InAl₂CrS₆ (C2/c, no. 15) was studied in r2SCAN, where its specific heat at constant volume at 298 K equals 0.524 J/g·K. Within r²SCAN+U, CsMn₂V₂O₇Cl (Pma2, no. 28) is found to have a specific heat at constant volume at 298 K of 0.516 J/g·K.